* YNiGe3 (Cmmm): DFT-LDA conventional cell volume 340.8 Å³, number of atoms in the cell 20